With r2SCAN+D4, we obtain for RhSbSe (Pmn2₁, #31) a net magnetic moment of 0.00 μB/formula unit.

Calculations on CrTcO₄ (P2₁/c, #14) with r2SCAN+U yield a net magnetic moment of 0.00 μB/formula unit.